Computed values

With DFT-r2SCAN, we obtain for rhombohedral Cu₂NiLa [R3m] a modulus of rigidity (G) of 28.0 GPa, a Young's modulus (Y) of 75.9 GPa, a Poisson ratio (ν) of 0.36, a theoretical density of 7.52 g/cc, a bulk modulus B of 88.1 GPa and a universal anisotropic index of 1.3.
With DFT-r2SCAN, we obtain for aluminate sodalite Al₆Cd₄O₁₂Te a modulus of rigidity (G) of 33.8 GPa, a Young's modulus (Y) of 91.6 GPa, a Poisson ratio (ν) of 0.36, a theoretical density of 4.27 g/cc, a bulk modulus B of 107 GPa and a universal anisotropic index of 0.31.
Calculations on rhombohedral Sn₈Ca [R-3m] with DFT-r2SCAN yield a modulus of rigidity (G) of 25 GPa and a Young's modulus (Y) of 63 GPa.
With r²SCAN+U, we obtain for triclinic Mn₅MgO₉F [P1] a modulus of rigidity (G) of 49.7 GPa, a Young's modulus (Y) of 122 GPa, a Poisson ratio (ν) of 0.22, a theoretical density of 4.13 g/cc, a bulk modulus B of 59.0 GPa and a universal anisotropic index of 3.3.
With r²SCAN+rVV10, we obtain for monoclinic Zr₆Rb₄CCl₁₈ [C2/m] a modulus of rigidity (G) of 3.9 GPa, a Young's modulus (Y) of 10.9 GPa, a Poisson ratio (ν) of 0.39, a theoretical density of 3.29 g/cc, a bulk modulus B of 15.3 GPa and a universal anisotropic index of 6.2.
Calculations on tetragonal Al₈Ni₁₄CsP₂ [P4/mmm] with DFT-r2SCAN yield a modulus of rigidity (G) of 47 GPa and a Young's modulus (Y) of 122 GPa.
With DFT-r2SCAN, we obtain for orthorhombic CdAuEu [Pnma] a modulus of rigidity (G) of 22.3 GPa, a Young's modulus (Y) of 59.4 GPa, a Poisson ratio (ν) of 0.33, a theoretical density of 10.3 g/cc, a bulk modulus B of 58.1 GPa and a universal anisotropic index of 0.39.
With DFT-r2SCAN, we obtain for rhombohedral InCuPdBa [R3m] a modulus of rigidity (G) of 19.3 GPa, a Young's modulus (Y) of 51.4 GPa, a Poisson ratio (ν) of 0.33, a theoretical density of 6.80 g/cc, a bulk modulus B of 48.5 GPa and a universal anisotropic index of 1.5.